DFT (r2SCAN) run on Th3WN6 (No. 36) finished: theoretical minimum direct band gap = 2.68 eV, theoretical E_g (with SOC) = 2.52 eV
hybrid DFT (HSE06) run on calcium carbide (CaC2) (No. 139) finished: theoretical minimum direct band gap = 3.79 eV